1. VFe6Al5 [C2/m]: DFT-r2SCAN maximum local spin magnetic moment μ_spin within a sphere 2.09 μB
2. Sm₃FeAlS₇ [No. 173]: r2SCAN and PBEsol+U elastic constant C11 108 GPa, elastic constant C12 42.8 GPa, elastic constant C13 49.4 GPa, elastic constant C33 95.0 GPa, elastic constant C44 36.5 GPa
3. Au₄Sn₃ [No. 220]: DFT-r2SCAN tin electric field gradient (V_zz) 1.01 ×10²¹ V/m², Sn-site field-gradient asymmetry parameter 0.00
4. CaAu3Ge [P4/nmm]: DFT-r2SCAN volume-normalised absorption cross-section of a small spherical particle in water over 400–700 nm 25 μm²/μm³, volume-normalised absorption cross-section of a small spherical particle in water over 700–1350 nm 4.9 μm²/μm³
5. 4H-SiC covered by amorphous Y₀.₅Zr₀.₅O₁.₂₇N₀.₃₂: DFT-r2SCAN (remark: a learned potential made the glass) ρ (insulator) 5.151 g cm⁻³, electronic dielectric constant of the gate insulator 4.635
6. BaNi₂SbAs [No. 107]: DFT-r2SCAN wavelength of the dip in R(λ) 420 nm, reflectance at the dip 28 %
7. MnPdO₄ [No. 10]: r2SCAN+U magnetic moment per atom 0.0 μB/atom
8. delafossite PrCuO₂: DFT-r2SCAN (remark: 4f levels left out) calculated smallest direct band-gap energy E_g,dir 2.66 eV
9. HfZr₂NbN [No. 123]: DFT-r2SCAN volume 18 Å3/atom
10. Tl₂UV₂S₆ [No. 12]: DFT-r2SCAN magnetic moment per atom 0.5 μB/atom
11. AlSc2In [P4/mmm]: LAK DOS near E_F (about ±0.2 eV) 0.775 states/eV per atom, Fermi-surface average of v_F 3.454 10⁵ m/s
12. Mg₂TiPd₃ [No. 65]: DFT-r2SCAN volume-normalised absorption cross-section of a small spherical particle in water over 400–700 nm 20 μm²/μm³, volume-normalised absorption cross-section of a small spherical particle in water over 700–1350 nm 6.2 μm²/μm³
13. C14H13PS [P21]: r2SCAN+rVV10 hole effective mass along b 6.3 mₑ, m_h* (7° from a) 16 mₑ
14. NaLiTeS₃ [No. 14]: DFT-r2SCAN magnetic moment per atom 0.0 μB/atom
15. CaBiTeSeBr [No. 12]: DFT-HSE06 (remark: doubtful: it includes the strain energy of another functional's geometry) ΔE_mix vs. C2/m CaBiSe₂Br and C2/m CaBiTe₂Br -1.514 meV per atom
16. Mn₅Co₃ [No. 65]: r2SCAN+rVV10 crystal elongation from the Wulff construction 1.01, flatness of the equilibrium crystal shape 1.003, average surface energy of the equilibrium crystal shape 2.63 J/m^2, formation energy at a particle size of 5 nm 0.074 eV atom⁻¹, ECS sphericity 0.96